Calculated properties

With DFT (PBEsol), we obtain for InGa3PAs3 in R3m (+3% uniaxial strain along [1-100]) a wavenumber of the lowest-lying optical phonon at the Brillouin zone centre (negative if imaginary) of 40.33 cm^-1.

With DFT (r2SCAN), we obtain for Hf₂TaCo₂ in Immm a 5d-projected electron count per Hf site in the occupied bands of 3.0, a normalized first moment of the occupied Hf 5d projected density of states about EF of -2.24 eV, a 5d-projected electron count per Ta site in the occupied bands of 4.2, a normalized first moment of the occupied Ta 5d projected density of states about EF of -2.54 eV, a 3d-projected electron count per Co site in the occupied bands of 7.9 and a normalized first moment of the occupied Co 3d projected density of states about EF of -2.19 eV.

Calculations on CuCoPtPd in Pmmm with DFT (r2SCAN) yield a net magnetic moment μ of 0.7 Bohr magnetons per atom.

Calculations on SrBi2Sb in P4/mmm with r2SCAN+rVV10 yield a distance between nearest bismuth atoms of 3.45 Å and a dNN(Sr–Sb) of 3.45 Å.

Calculations on GeSi₇C₂ in R3m (-3% biaxial strain in the (0001) plane) with DFT (PBEsol) yield a wavenumber of the lowest-lying optical phonon at the Brillouin zone centre (negative if imaginary) of 63.94 cm^-1.

With DFT (r2SCAN), we obtain for TiPtCu₂ in P2₁/m a lightness in the CIE L*a*b* color space of 79, an a* (CIELAB colour) of -1, a CIELAB yellow-blue coordinate b* of 4 and a C*ab of 4.

Calculations on P on N's site in Si2ON2 in Cmc21 (in the growth that favours it most) with r2SCAN with HSE06 band edges (remark: further charges may be stable) yield a charge-state +2 formation energy (EF at the VB maximum) of 1.43 eV, a charge-state +1 formation energy (EF at the VB maximum) of 1.27 eV, a charge-state 0 formation energy (EF at the VB maximum) of 2.18 eV, a charge-state -1 formation energy (EF at the VB maximum) of 8.34 eV and a charge-state -2 formation energy (EF at the VB maximum) of 13.76 eV.

Calculations on Sc₂C(011̄1) [P3̄m1]/ZrN(100) [Fm3̄m] with r2SCAN+rVV10 yield an ideal work of separation (W_sep) of 3.08 J m⁻², a minimum interfacial distance of 2.16 Å and a work function of the film minus that of the substrate of 0.970 eV.